DD-RSH-CAM gives trigonal ordered Ga$_{0.5}$Al$_{0.5}$N (P3m1) a calculated E$_g$ (DD-RSH-CAM) of 4.92 eV.